Computed values

| Formula | Space group | System | Method | Remark | Result |
|---|---|---|---|---|---|
| YVB₄ | No. 55 | - | r²SCAN | - | average volume per atom 10.0 A^3/atom |
| LuCu₆O₈I | No. 225 | - | r²SCAN | - | I 5p orbital occupancy per atom 5.6; E_F-referenced center of mass of the occupied I 5p partial DOS -2.43 eV; O 2p orbital occupancy per atom 5.0; E_F-referenced center of mass of the occupied O 2p partial DOS -4.18 eV |
| BaGeV₂O₈ | No. 147 | at 300 K | r²SCAN | - | third-order anharmonic force in classically sampled thermal configurations as a percent of the harmonic force 14; four-phonon scattering as a percentage of all scattering of heat-carrying phonons 14; Wigner coherence term as a percentage of total κ_L 15 |
| Bi₂Mg₄O₉ | No. 165 | at 600 K | r²SCAN | - | intragrain lattice thermal conductivity along a for a grain size of 100 nm 2.7 W/(m K); single-grain lattice thermal conductivity κ_l (b axis, 100 nm grain) 2.7 W/(m K); κ_L along c in a single 100 nm grain 2.6 W/(m K) |
| Y₄RuBi | No. 15 | - | r²SCAN | - | elastic constant C46 -4.7 GPa |
| CaCuAsF | No. 129 | -0.5% uniaxial strain along [100] | HSE06 | - | average volume per atom 16.6 A^3/atom |
| Y2FeGe4 | Amm2 | - | r²SCAN | metallic, and in good metals electrons carry most of the heat | Pugh's ratio B/G 1.69; longitudinal wave velocity 4.82 km/s; transverse speed of sound 2.77 km/s; v_m 3.08 km/s; Θ_D 340 K; theoretical minimum κ_L 0.79 W/(m K) |
| C₁₈H₁₈Br₂N₂ | No. 14 | point defect V_C, site 4e at 0.19 0.09 0.39, in equilibrium with the phases into which the crystal would decompose | r2SCAN+rVV10 with HSE06 band edges | - | ΔE_f(q = +1) with the Fermi energy at the VBM 1.30 eV; ΔE_f(q = 0) with the Fermi energy at the VBM 0.97 eV; ΔE_f(q = -1) with the Fermi energy at the VBM 3.96 eV; ΔE_f(q = -2) with the Fermi energy at the VBM 7.73 eV |
| dititanium carbide (Ti₂C) | No. 164 | - | HSE06 | - | density of states N(E) averaged over approximately E_F ± 0.2 eV 0.455 states/eV per atom; average band velocity magnitude at E_F 3.903 10⁵ m/s |
| SnMo₃SiN₅ | No. 147 | - | r2SCAN+rVV10 | - | average volume per atom 11.7 A^3/atom |
| Sr6Cr9O2S22 | R-3 | at 300 K | r²SCAN | metallic, and in good metals electrons carry most of the heat; the lattice part leaves out scattering by electrons, so may be too high | κ_ph ∥ a 1.1 W/(m K); κ_L along b 1.1 W/(m K); lattice thermal conductivity along the c axis 0.93 W/(m K) |
| PtGe₄ | No. 68 | - | r²SCAN | metallic, and in good metals electrons carry most of the heat | Pugh's ratio B/G 1.67; longitudinal wave velocity 4.37 km/s; transverse speed of sound 2.52 km/s; v_m 2.80 km/s; Θ_D 320 K; theoretical minimum κ_L 0.77 W/(m K) |
| Sc3ZnB5 | P-3m1 | - | r²SCAN | - | net magnetic moment μ 0.00 μ_B/atom |
| La₃Ni₂In₄ | No. 12 | - | r²SCAN | - | ω_p 2.35 eV; root-mean-square Fermi velocity 3.50 ×10⁵ m/s; interconnect figure of merit ρλ 33.7 ×10⁻¹⁶ Ω m²; lowest free-carrier plasma energy 1.60 eV; largest intraband plasma frequency 3.16 eV; ρλ along the most favorable axis 20.4 ×10⁻¹⁶ Ω m² |
| MgCdZn₃Te₅(100) surface | No. 44 | 8.8 Å film | MS0 | - | VBM depth below vacuum 5.44 eV |
| SrRhSi | No. 129 | - | r²SCAN | - | C33 31.34 GPa; C44 21.09 GPa; ν_H 0.188; aggregate compressional wave velocity V_P 4.128 km/s; shear sound speed (polycrystalline) 2.558 km/s; elastic Debye temperature θ_D 288.3 K |